First-principles data

Within r2SCAN+U, CaFeRuO4 in P21/c is found to have a density of 5.73 g cm⁻³ and a ΔE vs. competing phases of 56 meV atom⁻¹.
Within r²SCAN, CaGa2O6Sn in R-3, rhombohedral is found to have a density of 5.061 g cm⁻³, an average nearest-neighbor distance ⟨dNN⟩ of 1.992 Å, a lattice constant a of 5.201 Å, a lattice constant c of 16.56 Å and an average distance between Ga and its 3 nearest neighbours of 1.934 Å.
amorphous Al73Si22Ba5 oxide was studied in r2SCAN+rVV10 (remark: a learned potential made the glass), where its density equals 3.07 g cm⁻³.
Experiment gives Ba2YNbO6 (Fm-3m) a density of 6.11 g/cm³. BYNO in C2/m, monoclinic was studied in r²SCAN, where its density equals 6.08 g cm⁻³.
Within r2SCAN+rVV10, CrNbO7Y in P-1, triclinic is found to have a density of 4.55 g cm⁻³, a ΔE vs. competing phases of 48 meV atom⁻¹ and an E_coh of 6.24 eV/atom.
Within r2SCAN+rVV10, amorphous Sn–Ga–Mg–O (23.1 at.% Sn, 9.7 at.% Ga, 3.2 at.% Mg and 64 at.% O) (remark: a learned potential made the glass) is found to have a density of 6.06 g cm⁻³.
Be15BiGe16P32 in P-4, tetragonal was studied in HSE06, where its density equals 3.63 g cm⁻³ and its ΔE vs. competing phases equals 57 meV atom⁻¹.
Within r²SCAN, Al7Au2N7 in P3m1, trigonal is found to have a density of 6.16 g cm⁻³, a ΔE vs. competing phases of 120 meV atom⁻¹, an E_coh of 5.40 eV/atom and a DOS(EF) of 0.04 per eV per atom.
CoFeV2Zr2 in C2/m, monoclinic was studied in r²SCAN, where its density equals 7.23 g cm⁻³, its ΔE vs. competing phases equals 42 meV atom⁻¹, its E_coh equals 5.14 eV/atom and its DOS(EF) equals 0.60 per eV per atom.
Within r²SCAN, Y4O5 in P-43m is found to have a density of 4.78 g cm⁻³, a ΔE vs. competing phases of 260 meV atom⁻¹, an E_coh of 6.73 eV/atom and a DOS(EF) of 0.35 per eV per atom.
In experiments on AlY (Cmcm), the density is 3.921 g/cm³ (X-ray density). Within r²SCAN, AlY in Cmcm, orthorhombic is found to have a density of 3.76 g cm⁻³, a ΔE vs. competing phases of 9 meV atom⁻¹, an E_coh of 4.33 eV/atom and a DOS(EF) of 0.64 per eV per atom.
Within r2SCAN+rVV10, BiS3Sb2 in P-3m1, trigonal is found to have a density of 5.74 g cm⁻³, a ΔE vs. competing phases of 61 meV atom⁻¹, an E_coh of 3.16 eV/atom and a DOS(EF) of 0.05 per eV per atom.
Y2TiN2 in Cm was studied in r²SCAN, where its density equals 5.36 g cm⁻³, its ΔE vs. competing phases equals 31 meV atom⁻¹, its E_coh equals 6.08 eV/atom and its DOS(EF) equals 0.26 per eV per atom.
NiS3Sr in P6_3/mmc, hexagonal was studied in r²SCAN, where its density equals 3.966 g cm⁻³, its average nearest-neighbor distance ⟨dNN⟩ equals 2.459 Å, its lattice constant a equals 6.398 Å, its lattice constant c equals 5.729 Å and its average distance between Sr and its 12 nearest neighbours equals 3.326 Å.
AgC3Zn5 in P1, triclinic was studied in r²SCAN, where its density equals 6.46 g cm⁻³, its ΔE vs. competing phases equals 30 meV atom⁻¹, its E_coh equals 3.67 eV/atom and its DOS(EF) equals 0.15 per eV per atom.
amorphous Si–Al–Ca–Ti–O (19.4 at.% Si, 10.6 at.% Al, 4.8 at.% Ca, 1.8 at.% Ti and 63.3 at.% O) was studied in r2SCAN+rVV10 (remark: a learned potential made the glass), where its density equals 2.669 g cm⁻³, its Young's modulus of elasticity equals 80.486 GPa, its average cation coordination number equals 4.426, its mean bond distance equals 1.842 Å and its energy of formation ΔEf equals -3.106 eV/atom.
RuSF2 in R-3m was studied in r2SCAN+rVV10, where its density equals 5.07 g cm⁻³, its ΔE vs. competing phases equals 145 meV atom⁻¹ and its E_coh equals 4.23 eV/atom.
AsHf6P3Sc2 in Amm2, orthorhombic was studied in r²SCAN, where its density equals 10.02 g cm⁻³, its average nearest-neighbor distance ⟨dNN⟩ equals 2.715 Å, its lattice constant a equals 5.469 Å, its cell parameter along the b axis equals 5.468 Å, its lattice constant c equals 14.73 Å and its average Hf-site bond length (first coordination sphere) equals 2.908 Å.
amorphous GeSbTeSe (atomic ratio Ge:Sb:Te:Se = 13:9:71:7) was studied in r2SCAN+rVV10 (remark: a learned potential made the glass), where its density equals 5.48 g cm⁻³.
Within r²SCAN, Ga4In3MgSr2 in P-4m2, tetragonal is found to have a density of 5.56 g cm⁻³.
Within r²SCAN, Al2MgN4Zr in R-3m, rhombohedral is found to have a density of 4.18 g cm⁻³, a ΔE vs. competing phases of 185 meV atom⁻¹ and an E_coh of 5.65 eV/atom.
Ba2Bi2OSe4 in P2_1/m, monoclinic was studied in r²SCAN, where its density equals 5.98 g cm⁻³, its ΔE vs. competing phases equals 15 meV atom⁻¹ and its E_coh equals 3.90 eV/atom.
Within r²SCAN, HfOZr2 in Pnna, orthorhombic is found to have a density of 8.80 g cm⁻³, a ΔE vs. competing phases of 18 meV atom⁻¹, an E_coh of 6.64 eV/atom and a DOS(EF) of 0.43 per eV per atom.
amorphous GaTeSe (atomic ratio Ga:Te:Se = 26:38:36) was studied in r2SCAN+rVV10 (remark: a learned potential made the glass), where its density equals 5.107 g cm⁻³, its Young's modulus of elasticity equals 23.515 GPa, its mean number of nearest neighbours equals 2.847, its mean bond distance equals 2.563 Å and its energy of formation ΔEf equals -0.309 eV/atom.
Zr8O3N2 in C2/m was studied in r²SCAN, where its density equals 6.93 g cm⁻³, its ΔE vs. competing phases equals 56 meV atom⁻¹, its E_coh equals 6.83 eV/atom and its DOS(EF) equals 0.30 per eV per atom.
Within r2SCAN+rVV10, Ag5S3 in Amm2, orthorhombic is found to have a density of 6.66 g cm⁻³, a ΔE vs. competing phases of 24 meV atom⁻¹, an E_coh of 3.22 eV/atom and a DOS(EF) of 0.10 per eV per atom.
Within r2SCAN+rVV10, Al5BiP4 in R-3m, rhombohedral is found to have a density of 3.43 g cm⁻³, a ΔE vs. competing phases of 97 meV atom⁻¹, an E_coh of 4.03 eV/atom and a DOS(EF) of 0.14 per eV per atom.
MgNiO6Si2 in C2/c, monoclinic was studied in r2SCAN+U, where its density equals 3.65 g cm⁻³ and its ΔE vs. competing phases equals 22 meV atom⁻¹.
Within r²SCAN, BaSrZrO4 in C2/m is found to have a density of 5.60 g cm⁻³ and an E_coh of 6.37 eV/atom.
AlCo2W3 in P4/mmm, tetragonal was studied in r²SCAN, where its density equals 13.81 g cm⁻³, its ΔE vs. competing phases equals 100 meV atom⁻¹, its E_coh equals 6.24 eV/atom and its DOS(EF) equals 0.44 per eV per atom.
MoSe4Ta2Te2 in P-6m2, hexagonal was studied in r2SCAN+rVV10, where its density equals 7.887 g cm⁻³, its average nearest-neighbor distance ⟨dNN⟩ equals 2.640 Å, its lattice constant a equals 3.480 Å, its lattice constant c equals 20.65 Å and its average distance from the Ta site to its 6 nearest neighbors equals 2.603 Å.
Within r2SCAN+rVV10, CuAu-ordered GaAlAs2 in P-4m2 is found to have a density of 4.52 g cm⁻³, a ΔE vs. competing phases of 4 meV atom⁻¹ and an E_coh of 3.74 eV/atom.